Computed values

Task: estimate the r²SCAN result for the (0 0 1) face of CaNi4Si2 in P4_2/mnm (slab thickness = 3.6 Å).
Answer: work function φ 3.70 eV

Task: estimate the r²SCAN result for the (010) surface of SrPdCd4 in Cmcm.
Answer: work function φ 3.65 eV

Q: What does r²SCAN give for the (20-21) face of Mn3Ir in P6_3/mmc?
A: The work function φ is 4.27 eV.

Q: What does r²SCAN give for the (1 0 5) face of ScRuSn in I4/mmm (top layer Sn, then Sc, Ru and Sn)?
A: The work function φ is 4.03 eV.

Task: estimate the r2SCAN+rVV10 result for the (0001) face of MgSn2As2 in R-3m.
Answer: work function φ 3.99 eV

Task: estimate the r²SCAN result for the (001) surface of NdGeSi in Imma.
Answer: work function φ 4.46 eV

Q: What does r²SCAN give for the (10-11) surface of SrAlGe in P-6m2 (ending in Al over Sr)?
A: The work function φ is 3.49 eV.

Task: estimate the GGA-PBEsol result for the (2 1 0) face of CoSn in P2_13 (non-spin-polarized).
Answer: work function φ 4.40 eV

Q: What does r²SCAN give for the (1 0 0) face of HfZrTi2As2 in I4mm (slab thickness = 7.5 Å)?
A: The work function φ is 3.78 eV.

Task: estimate the r²SCAN result for the (111) surface of TbZn in Pm-3m (ending in Tb over Zn).
Answer: work function φ 2.54 eV

Q: What does r²SCAN give for the (1 1 0) face of ZnIn4Ga in I422 (top layer half a plane of In, then In)?
A: The work function φ is 4.05 eV.

Q: What does r²SCAN give for the (1 1 1) face of HfNi2Pt in P4/mmm (top layer HfNi2Pt, then HfNi2Pt)?
A: The work function φ is 4.82 eV.

Task: estimate the GGA-PBEsol result for the (1 0 0) face of CaRuCuSi2 in I-4m2 (slab thickness = 9.9 Å).
Answer: work function φ 4.06 eV

Q: What does HSE give for the (10-10) face of Zr3RhCo2Ga3 in P-62m (slab thickness = 6.0 Å)?
A: The work function φ is 3.63 eV.

Q: What does r²SCAN give for the (2 0 -1) face of ScZr4N in C2/c?
A: The work function φ is 4.13 eV.

Task: estimate the r²SCAN result for the (0 1 2) face of cobalt monosilicide (CoSi) in P2_1/c (non-spin-polarized).
Answer: work function φ 4.98 eV
Measurements on CoSi (P213) find a work function of 4.87 eV (polycrystal).

Q: What does r²SCAN give for the (1 1 6) face of ordered ZrGe0.75Si1.25 in I-4m2?
A: The work function φ is 4.30 eV.

Task: estimate the r²SCAN result for the (0 0 1) face of CaV3Sb4 in Fmmm (top layer Ca, then 2 Sb).
Answer: work function φ 3.22 eV

Task: estimate the HSE result for a (100) thin film of NbFe4B2 (thickness ≈ 8 Å, indices referred to the ordered cell, Ru substituted for the outermost Fe) (remark: doubtful: the cells may be in different spin or electronic states, so their differences needn't come from the stated change).
Answer: work function φ 4.87 eV

Task: estimate the r²SCAN result for the (1 1 0) face of V3As2 in P4/m (top layer 2 As, then 2 V).
Answer: work function φ 4.40 eV

Q: What does r²SCAN give for the (0 0 1) face of Ca3Pd7Si4 in C2/m (top layer Pd, then Ca)?
A: The work function φ is 3.18 eV.

Task: estimate the r²SCAN result for the (1 0 2) face of Cu4CdZnSn2S8 in P-42m (top layer half a plane of S, then Cu2ZnSnS2).
Answer: work function φ 5.45 eV

Q: What does r²SCAN give for the (1 1 2) face of UNi2B2C in I4/mmm (top layer B, then UNi2C)?
A: The work function φ is 3.80 eV.

Task: estimate the HSE result for the (1 0 1) face of Zr3Fe2Au in P4/mmm (slab thickness = 5.9 Å) (remark: doubtful: the cells may be in different spin or electronic states, so their differences needn't come from the stated change).
Answer: work function φ 3.87 eV